DFT results

compound  symmetry  theory  in-plane (ab) hole effective mass [mₑ]  hole effective mass along c [mₑ]
Sr3CaMnO6  R-3c  r²SCAN+U  16  12